At the r2SCAN meta-GGA level, ZnAl4As4Se (R3m) shows a M_tot of 0.00 μB per formula unit.
At the r2SCAN+rVV10 level, Sr3Ge2P2 (P21/m) shows a M_tot of 0.00 μB per formula unit.
According to optB88-vdW, USn (P4/mmm) (remark: another spin order may be lower) has a M_tot of 2.19 μB per formula unit.
At the r2SCAN meta-GGA level, AcSBr (R-3m) shows a M_tot of 0.00 μB per formula unit.